Calculated properties

## ReSSe (R3m)
rev-vdW-DF2 results
volume of the unit cell (hexagonal axes, 9 atoms): 168.4 Å³

## TiRuFeGe (F-43m)
rev-vdW-DF2 results
volume of the unit cell (Z = 4): 207.2 Å³

## ZrTi2O2 (Cmmm)
r2SCAN results
volume of the unit cell (10 atoms): 122.4 Å³

## Cs2CdF4 (I4/mmm)
PET-OMat-S+D3(BJ) (machine-learned potential) results
volume of the unit cell (14 atoms): 303.8 Å³

## Hg2Zn2SeTe3 (P-4m2)
LDA results
volume of the unit cell: 228.3 Å³
number of formula units Z: 1
volume per atom: 28.54 Å³

## CdZn2Se2Te (P3m1)
PBE results
volume of the unit cell: 164.5 Å³
number of atoms in the cell: 6
volume per atom: 27.42 Å³

## Fe2BP3O12 (P6_3/m)
RPBE results
volume of the unit cell: 450.7 Å³
number of atoms in the cell: 36
volume per atom: 12.52 Å³

## tetragonal U3Si
r2SCAN results
volume of the unit cell: 302.8 Å³
number of atoms in the cell: 16